Calculated properties

Formula & Symmetry & Functional & Result \\
\hline
SnW(PO4)2 & C2/m & r²SCAN+U & Curie Weiss temperature -37 K \\
Sr$_{4}$MgV$_{3}$O$_{12}$ & I4/mmm & r²SCAN+U & Curie Weiss temperature -4.9 K \\
PbNi(SeO$_{3}$)$_{2}$ & Cmc2$_{1}$ & r²SCAN+U & Curie Weiss temperature -14 K \\
SnNbMoO6 & P42nm & r²SCAN+U & Curie Weiss temperature -51 K \\
CoFeO(BO$_{3}$) warwickite & Pnma & r²SCAN+U & Curie Weiss temperature -175 K \\
BaYFe$_{4}$O$_{7}$ & P2$_{1}$ & r2SCAN & Curie Weiss temperature -361 K \\
MgCo$_{3}$O$_{6}$ & C2 & r²SCAN+U & Curie Weiss temperature -32 K \\
RbAgRuBr$_{6}$ & C2 & r²SCAN+rVV10 & Curie Weiss temperature -19 K \\
ordered K$_{2.75}$Li$_{0.25}$MnO$_{4}$ & I$\bar{4}$2m & r²SCAN+U & Curie Weiss temperature -1.6 K \\
Na$_{3}$Cr$_{3}$SnSe$_{8}$ & R$\bar{3}$m & r2SCAN & Curie Weiss temperature 101 K \\
K$_{2}$Mn$_{3}$S$_{4}$ & P2/c & r2SCAN & Curie Weiss temperature -1770 K \\
Fr$_{3}$Co$_{2}$Br$_{8}$ & R$\bar{3}$m & r2SCAN & Curie Weiss temperature -4.4 K \\
CaCo$_{2}$In$_{5}$ & Immm & r2SCAN & Curie Weiss temperature -90 K \\
V$_{5}$MnRu$_{4}$ & P4/mmm & r2SCAN & Curie Weiss temperature -2400 K; magnon bandwidth 733 meV \\
Co3CrSe4 & P-43m & r2SCAN & Curie Weiss temperature -1330 K \\
ordered Na$_{0.5}$Li$_{0.5}$GdF$_{4}$ & Cmcm & r2SCAN & Curie Weiss temperature -0.74 K \\